DFT results

According to HSE06, Ca<sub>3</sub>Fe<sub>2</sub>O<sub>5</sub> (calcium iron oxide) (Immm) has a net magnetic moment μ of 0.80 Bohr magnetons per atom.

At the r2SCAN with the coupling to phonons level, Sc4ZrN5 (I4/mmm) shows a γ (r2SCAN, with SOC correction if any) of 4.04 mJ/(mol K²).

At the r2SCAN level, KGaSe<sub>2</sub>O<sub>6</sub> (Pnma) shows a bulk modulus B<sub>0</sub> of 45 GPa.

At the r2SCAN+rVV10 level, α-Bi<sub>4</sub>Rh shows a Rh-4d N(E<sub>F</sub>) per eV per Rh atom of 0.23, a Bi-6s N(E<sub>F</sub>) per eV per Bi atom of 0.024 and a Bi-6p N(E<sub>F</sub>) per eV per Bi atom of 0.24.

At the r2SCAN+rVV10 level, amorphous Ta77La12Al11 oxide (remark: a learned potential made the glass; this method failed its lab check; its conductivities tend to be low) shows an Allen–Feldman thermal conductivity κ<sub>AF</sub> at T = 600 K of 0.778 W/mK.

According to r2SCAN+U, Y<sub>4</sub>MgV<sub>3</sub>O<sub>12</sub> (yttrium magnesium vanadium oxide) (P-1) has a heat capacity per unit mass at constant volume and 298 K of 0.530 J g⁻¹ K⁻¹.

At the r2SCAN+U level, Li<sub>8</sub>Fe<sub>4</sub>O<sub>11</sub> (lithium iron oxide) (P1) shows a T<sub>N</sub> of 69 K, a T<sub>MF</sub> of 172 K, a Curie–Weiss θ of -25 K, an energy width of the spin-wave spectrum of 28 meV, a spin-wave velocity v<sub>sw</sub> (maximum) of 3.7 km s⁻¹ and a lowest magnon propagation speed of 1.2 km s⁻¹.

At the r2SCAN level, InIrSe<sub>3</sub> (indium iridium selenide) (P3) shows an Ir–Se nearest-neighbor distance of 2.51 angstrom, an In–Se nearest-neighbor distance of 2.70 angstrom and an In–Ir nearest-neighbor distance of 2.80 angstrom.

At the AM05 level, Ga<sub>4</sub>B<sub>3</sub>Sb<sub>7</sub> (R3m) shows a density of electronic states g(E) within roughly 0.4 eV on either side of the Fermi level of 0.072 states/eV per atom.

According to r2SCAN with HSE06 band edges, a Tl/AlSb(001) stack (remark: this method failed a lab check: a barrier's change between two contacts on one III–V crystal; this method failed a lab check: a barrier's change between two nitrides or other such compounds on Si or Ge) has a φ<sub>Bn</sub> of 1.16 eV and a φ<sub>Bp</sub> of 0.41 eV.

At the r2SCAN level, the 121Sb Mössbauer spectrum of Sr2NiPt3Sb4 (P-4m2) shows a mean isomer shift δ with respect to InSb of 0.63 mm/s.

At the HSE06+D3(BJ) level, C<sub>20</sub>H<sub>28</sub>Cl<sub>2</sub>O<sub>4</sub> (P2<sub>1</sub>/c) shows a bulk modulus B<sub>0</sub> of 9 GPa.

At the LAK level, Ta<sub>5</sub>Fe intermetallic (P4/mmm) shows a density of electronic states g(E) within roughly 0.2 eV on either side of the Fermi level of 0.827 states/eV per atom, a spin polarization near E<sub>F</sub> of 4.89 % and a maximum local spin moment of 2.060 μ_B.

At the r2SCAN+U level, CsSrPuBr<sub>6</sub> (cesium strontium plutonium bromide) (P-31c) shows a formation enthalpy of -2.15 eV atom⁻¹.

According to r2SCAN+rVV10 with HSE06 band edges, a F-on-Se substitution in CsTmZnSe<sub>3</sub> (cesium thulium zinc selenide) (Cmcm) (site 8f at 0 0.38 0.56) (remark: 4f levels left out) has a transition level ε(-1/+1) measured from the VBM of 2.09 eV and a transition level ε(-1/+1) measured down from the CBM of 0.98 eV.

According to r2SCAN+rVV10 with HSE06 band edges, a Sn-on-Sb substitution in zinc blende gallium antimonide has a transition level ε(-1/0) measured from the VBM of 0.02 eV and a transition level ε(-1/0) measured down from the CBM of 0.86 eV.